| Crystal | Symmetry | Method | Remark | Formation energy from the elements [eV per atom] |
|---|---|---|---|---|
| Ti2AgAl intermetallic | No. 139 | PET-OMat-S (machine-learned potential) | - | -0.17 |
| lithium copper phosphide Li2CuP | No. 194 | rSCAN | doubtful: it includes the strain energy of another functional's geometry | -0.63 |
| SrRhSn intermetallic | No. 129 | DFT (r2SCAN) | - | -0.68 |
| NaSn2Bi2 | R-3m | r2SCAN+rVV10 | - | -0.11 |
| La6CoBi2 intermetallic | No. 128 | DFT (r2SCAN) | - | -0.56 |
| yttrium iridium phosphide YIrP | No. 194 | DFT (r2SCAN) | - | -1.32 |
| TlSrFe4O7 | R3m | DFT (r2SCAN) | - | -1.73 |
| IInSnTe | No. 6 | r2SCAN+rVV10 | - | -0.34 |
| Ta5WC4 | R3m | DFT-PBE | - | -0.53 |
| strontium magnesium arsenide SrMg5As4 | No. 10 | r2SCAN+rVV10 | - | -0.95 |
| Na5Mn3F12 | P-1 | r2SCAN+U | - | -2.96 |
| Mg3ZnO4 | I4/mmm | hybrid DFT (HSE06) | - | -2.46 |